Calculated properties

Q: What does r2SCAN with spin–orbit coupling give for holes in La2Ag2Ti3O10 (I4/mmm)?
A: The Seebeck coefficient at 300 K and a carrier concentration of 1e+18 cm⁻³ is 818 uV/K, the Seebeck coefficient at 300 K and a carrier concentration of 1e+19 cm⁻³ is 619 uV/K, the Seebeck coefficient at 300 K and a carrier concentration of 1e+20 cm⁻³ is 421 uV/K and the Seebeck coefficient at 300 K and a carrier concentration of 1e+21 cm⁻³ is 224 uV/K.

Q: What does DFT-r2SCAN give for VCoNiPt (No. 47)?
A: The EFG tensor eigenvalue Vzz for V is -2.28 ×10²¹ V/m², the V-site field-gradient asymmetry parameter is 0.85, the magnitude of e²qQ/h at the V site is 2.86 MHz, the highest zero-field quadrupole resonance frequency of the V nuclei is 0.566 MHz, the EFG tensor eigenvalue Vzz for Co is 2.88 ×10²¹ V/m² and the Co-site field-gradient asymmetry parameter is 0.85.

Q: What does r2SCAN+rVV10 give for Bi2Al4O9 (100) on a Ca3PN (110) substrate?
A: The work of separation W_sep is 2.11 J m-2, the shortest interfacial contact distance is 2.09 Å and the interface dipole potential is 0.33 eV.

Q: What does DFT-HSE06 give for Rb2LiMoF6 (No. 225) (at the lattice parameters of K2LiMoF6)?
A: The calculated energy gap is 4.37 eV.

Task: estimate the GAM result for LaFeGa5 (P4/mmm) (remark: not the ground state; doubtful).
Answer: formation enthalpy -0.31 eV per atom

Q: What does DFT-r2SCAN give for V3As2 (No. 83)?
A: The net magnetization is 0.20 μ_B/atom.

Q: What does DFT-r2SCAN give for La2Zn4Ga3Ge (P-4m2)?
A: The 4s-projected electron count per Ga site in the occupied bands is 1.4, the DOS-weighted average of E − EF over occupied Ga 4s states is -6.49 eV, the 4p-projected electron count per Ga site in the occupied bands is 2.8, the DOS-weighted average of E − EF over occupied Ga 4p states is -2.62 eV, the 4s-projected electron count per Ge site in the occupied bands is 1.5 and the DOS-weighted average of E − EF over occupied Ge 4s states is -8.58 eV.

Q: What does r2SCAN+U give for NiCoFeF6 (No. 102) (remark: without LO-TO splitting)?
A: The highest-frequency Γ mode without LO–TO splitting is 519 cm⁻¹.